{"compound": "monoclinic ZrScSe₆", "space_group": "No. 6", "method": "optB86b-vdW", "total spin moment [μB/formula unit]": 0.00}